Computed values

Ho2OsGe2 (C2/m, No. 12); r²SCAN; imaginary part of the dielectric constant due to interband transitions at 3 eV: 16; imaginary part of the dielectric constant due to interband transitions at 5 eV: 9.7
SrBi3CuS6 (Pmc21, No. 26); r²SCAN; specific heat c_v at 298 K: 0.267 J g⁻¹ K⁻¹
TiNi4P2 (P42/mnm, No. 136); r²SCAN; bulk modulus K: 208 GPa
Fr2LiCr3F12 (R-3m); r²SCAN+U; hull distance: 0.0 meV/atom; theoretical density: 5.08 g/cc; E_form (SOC): -3.113 eV per atom
Pd5Ag (Cmmm); r²SCAN; nearest-neighbour spacing d(Pd–Pd): 2.76 Å; Pd–Ag nearest-neighbor distance: 2.78 Å
HfTiSi2O8 (I-4m2, No. 119); HSE; calculated smallest direct band-gap energy E_g,dir: 4.38 eV; calculated band gap in the presence of spin-orbit coupling: 4.24 eV; calculated E_g^dir (with SOC): 4.38 eV
S (Cmcm, No. 63), at p = 6 GPa; vdW-DF2; calculated bandgap energy: 0.73 eV [lab value: S (Fddd) at ambient pressure: band gap = 2.5 eV]
Fr5CuO2Po (P4/mmm, No. 123); GGA-PBEsol; enthalpy of formation: -0.94 eV per atom
Cs2La6N2Te7 (C2/m); r²SCAN+rVV10; size of the N NMR quadrupolar coupling C_Q: 0.802 MHz; maximum nitrogen nuclear quadrupole resonance (NQR) frequency: 0.733 MHz
MgV2Rh9 (P4/mmm); r²SCAN; imaginary part of the dielectric constant due to interband transitions at 0.5 eV: 77; imaginary part of the dielectric constant due to interband transitions at 0.75 eV: 70; imaginary part of the dielectric constant due to interband transitions at 1 eV: 80; imaginary part of the dielectric constant due to interband transitions at 1.25 eV: 72; imaginary part of the dielectric constant due to interband transitions at 1.5 eV: 67; imaginary part of the dielectric constant due to interband transitions at 2 eV: 53
Fe2CoPd3 (Cmmm); r²SCAN; mean imaginary dielectric constant ε₂ due to interband transitions at wavelengths of 800 to 2500 nm: 29
ZrTiS6 (Pm), +5.4% shear strain between [010] and [001]; rVV10 (remark: without LO-TO splitting); ω_max(Γ): 533 cm-1